GaIn3PAs3 (space group Pm, #6) by r²SCAN -> cell volume 420.5 Å³, number of formula units Z 2